formula & symmetry & case & theory & remark & result \\
\hline
amorphous Sn68Zn32 oxide & - & - & r²SCAN+rVV10 & a learned potential made the glass; this method failed its lab check; its conductivities tend to be low & Allen-Feldman thermal conductivity at 600 K 0.901 W m-1 K-1 \\
CeAu2In & Fm-3m & (100) surface, ending in half a plane of Au over CeIn & r²SCAN & - & outward displacement of the outermost Au atoms relative to the slab centre -0.31 Å \\
hexagonal BN (0001)/MgO (100) & - & - & r²SCAN+rVV10 with HSE06 band edges & - & E$_v$(film) - E$_v$(substrate) -0.223 eV; E$_c$(film) - E$_c$(substrate) -1.40 eV \\
InBiCa$_2$O$_6$ & R$\bar{3}$, rhombohedral & - & r²SCAN & - & first-neighbor distance r(Bi–O) 2.10 Å; first-neighbor distance r(In–O) 2.16 Å; first-neighbor distance r(Ca–O) 2.30 Å \\
CeMnAl$_{2}$ & Cmcm, no. 63 & - & r²SCAN & - & interband contribution to ε$_2$ at 0.5 eV 32; interband contribution to ε$_2$ at 0.75 eV 33; interband contribution to ε$_2$ at 1 eV 35; interband contribution to ε$_2$ at 1.25 eV 32; interband contribution to ε$_2$ at 1.5 eV 30; interband contribution to ε$_2$ at 2 eV 21 \\
hafnium orthosilicate & I4$_1$/amd, tetragonal & (110) face, outermost layer 2 O, subsurface HfSi, from the bulk band edges & r²SCAN & - & surface electron affinity χ 2.60 eV \\
BaCeCl5 & C2/c & - & r²SCAN+U & - & first-neighbor distance r(Ce–Cl) 2.84 Å; first-neighbor distance r(Ba–Cl) 3.20 Å \\
LaPdO4 & P-1 & - & r²SCAN & - & lowest zone-centre optic mode frequency (negative when imaginary) 72.87 cm⁻¹ \\
ScNiPt4Ga2 & P4/mmm & - & r²SCAN & - & maximum ρλ over the transport axes 19.9 ×10⁻¹⁶ Ω m²; transport spin polarisation 34 % \\
amorphous Ti83Pb17 oxide & - & - & r²SCAN+rVV10 & a learned potential made the glass & phonon heat capacity C$_v$(100 K) in the harmonic approximation 0.203 J g⁻¹ K⁻¹; phonon heat capacity C$_v$(150 K) in the harmonic approximation 0.311 J g⁻¹ K⁻¹; phonon heat capacity C$_v$(200 K) in the harmonic approximation 0.395 J g⁻¹ K⁻¹; phonon heat capacity C$_v$(250 K) in the harmonic approximation 0.458 J g⁻¹ K⁻¹; phonon heat capacity C$_v$(300 K) in the harmonic approximation 0.505 J g⁻¹ K⁻¹; phonon heat capacity C$_v$(400 K) in the harmonic approximation 0.565 J g⁻¹ K⁻¹ \\
InKCs$_2$Br$_6$ & P2$_1$/c, monoclinic & - & r²SCAN+rVV10 & - & elastic modulus c$_{44}$ 4.6 GPa; elastic modulus c$_{55}$ 4.7 GPa; elastic modulus c$_{66}$ 10.9 GPa; elastic modulus c$_{15}$ -0.5 GPa; elastic modulus c$_{25}$ -1.1 GPa; elastic modulus c$_{35}$ -0.6 GPa \\
Bi$_4$F$_{15}$ & R$\bar{3}$c, rhombohedral & - & r²SCAN & metallic, and in good metals electrons carry most of the heat & Pugh's ratio B/G 2.29; compressional wave velocity 3.68 km s⁻¹; transverse sound velocity 1.93 km s⁻¹; average acoustic velocity 2.16 km s⁻¹; Debye temperature 258 K; minimum lattice thermal conductivity κ$_{min}$ 0.67 W m-1 K-1 \\